Simulation summary

Compound, Symmetry, Method, Result
La2Rh3Ga, R-3m, revTPSS, "unit-cell volume (hexagonal axes, Z = 3) 334.1 Å³"
RbCeSe2, R-3m, CHGNet 0.3.0 (machine-learned potential), volume of the unit cell (hexagonal axes) 402.0 Å³; number of atoms in the cell 12
CuIn3P2S2, P-4m2, TM, unit-cell volume 185.1 Å³; number of formula units Z 1
Ti4W, I4/m, HSE03, conventional cell volume 169.8 Å³; number of atoms in the cell 10
half-Heusler TiPtGe, F-43m, r2SCAN-L, volume of the conventional unit cell (Z = 4) 212.9 Å³
HfSi2GeO8, P-1, LDA, cell volume V (12 atoms) 109.4 Å³
Cu2InAlSe4, I-4, r2SCAN+rVV10, unit-cell volume (16 atoms) 364.0 Å³
Al3BP4, Amm2, HSE06, volume of the unit cell (16 atoms) 290.8 Å³
WSe3, Pm-3m, PBE, unit cell volume (4 atoms) 120.8 Å³; volume per atom 30.19 Å³
InHgBi2As2, Pm, PET-OMat-S (machine-learned potential), conventional cell volume (6 atoms) 171.4 Å³
MgY2Al, Fm-3m, LDA, unit-cell volume 374.3 Å³; number of atoms in the cell 16; volume per atom 23.40 Å³
Ti(CO3)2, P2_1/c, r2SCAN+rVV10, unit cell volume 381.6 Å³; number of atoms in the cell 36; volume per atom 10.60 Å³